Ge1 P1 Te2 Y4 (P2/m) was studied in r²SCAN+rVV10, where its energy above hull equals 3 meV/atom, its cohesive energy equals 5.38 eV/atom, its states at Fermi level equals 0.27 per eV per atom, its unenhanced Sommerfeld coefficient equals 5.12 mJ/(mol K²), its density equals 5.59 g/cm³ and its formation energy with spin-orbit coupling equals -1.631 eV/atom.